{"compound": "ordered Cs₀.₅Li₀.₅AgBr₂", "space_group": "No. 23", "method": "r2SCAN+rVV10", "nearest neighbours (Li–Br) [Å]": 2.52, "nearest neighbours (Ag–Br) [Å]": 2.54, "nearest neighbours (Cs–Br) [Å]": 3.53}
{"compound": "Sc2Rh3Si5", "space_group": "Ibam", "method": "DFT (r2SCAN)", "nearest neighbours (Rh–Si) [Å]": 2.27, "nearest neighbours (Sc–Si) [Å]": 2.90}
{"compound": "La5ScMg2", "space_group": "I4/mmm", "method": "DFT (r2SCAN)", "nearest neighbours (La–La) [Å]": 3.49, "nearest neighbours (La–Mg) [Å]": 3.49, "nearest neighbours (La–Sc) [Å]": 3.49}
{"compound": "KLi2SbS4", "space_group": "I-42m", "method": "DFT (r2SCAN)", "nearest neighbours (Sb–S) [Å]": 2.34, "nearest neighbours (Li–S) [Å]": 2.54, "nearest neighbours (K–S) [Å]": 3.15}
{"compound": "Rb₄KNp₃O₁₂", "space_group": "No. 229", "method": "DFT (r2SCAN)", "nearest neighbours (Np–O) [Å]": 1.84, "nearest neighbours (K–O) [Å]": 2.54, "nearest neighbours (Rb–O) [Å]": 3.10}
{"compound": "Y₆MgZn₂", "space_group": "No. 71", "method": "DFT (r2SCAN)", "nearest neighbours (Zn–Zn) [Å]": 2.51, "nearest neighbours (Y–Zn) [Å]": 2.90, "nearest neighbours (Y–Mg) [Å]": 3.18}
{"compound": "SrMg₂In₉", "space_group": "No. 123", "method": "DFT (r2SCAN)", "nearest neighbours (In–In) [Å]": 3.20, "nearest neighbours (Mg–In) [Å]": 3.20, "nearest neighbours (Sr–In) [Å]": 3.32}
{"compound": "Na₅TlSn₃", "space_group": "No. 14", "method": "DFT (r2SCAN)", "nearest neighbours (Sn–Sn) [Å]": 2.91, "nearest neighbours (Tl–Sn) [Å]": 3.12, "nearest neighbours (Na–Sn) [Å]": 3.13, "nearest neighbours (Na–Tl) [Å]": 3.18}
{"compound": "Ca₃As₂P", "space_group": "No. 189", "method": "r2SCAN+rVV10", "nearest neighbours (P–P) [Å]": 2.27, "nearest neighbours (As–As) [Å]": 2.54, "nearest neighbours (Ca–P) [Å]": 2.93}
{"compound": "Cs5Au4I", "space_group": "P4/mmm", "method": "DFT (r2SCAN)", "nearest neighbours (Cs–Au) [Å]": 3.72, "nearest neighbours (Cs–I) [Å]": 3.89}
{"compound": "FeSeS", "space_group": "No. 14", "method": "DFT (r2SCAN)", "nearest neighbours (Fe–S) [Å]": 2.24, "nearest neighbours (Fe–Se) [Å]": 2.34}
{"compound": "Ba₂CuAsP", "space_group": "No. 59", "method": "r2SCAN+rVV10", "nearest neighbours (Cu–P) [Å]": 2.31, "nearest neighbours (Cu–As) [Å]": 2.36, "nearest neighbours (Ba–P) [Å]": 3.33}
{"compound": "C₂H₁₁N₉O₈", "space_group": "No. 9", "method": "r2SCAN+rVV10", "nearest neighbours (H–N) [Å]": 1.01, "nearest neighbours (O–N) [Å]": 1.22, "nearest neighbours (C–N) [Å]": 1.31}
{"compound": "NaSbH₂Cl₈", "space_group": "No. 12", "method": "r2SCAN+rVV10", "nearest neighbours (H–Cl) [Å]": 1.30, "nearest neighbours (Sb–Cl) [Å]": 2.37, "nearest neighbours (Na–Cl) [Å]": 2.76}
{"compound": "Ni₃Pt₄Ga₂", "space_group": "No. 12", "method": "DFT (r2SCAN)", "nearest neighbours (Ni–Ga) [Å]": 2.50, "nearest neighbours (Pt–Ga) [Å]": 2.59, "nearest neighbours (Ni–Pt) [Å]": 2.61}
{"compound": "Sr₂Cu₂S₃", "space_group": "No. 12", "method": "DFT (r2SCAN)", "nearest neighbours (Cu–S) [Å]": 2.36, "nearest neighbours (Sr–S) [Å]": 2.84}